Computed values

Calculations on Pd5SbSe2 (I4/mmm, tetragonal) with r2SCAN+rVV10 (remark: metallic, and in good metals electrons carry most of the heat) yield a longitudinal sound velocity of 2.80 km/s, a shear sound velocity of 1.39 km/s, an average speed of sound of 1.56 km/s, a Debye temperature (ΘD) of 176 K and a κ_min of 0.45 W/mK.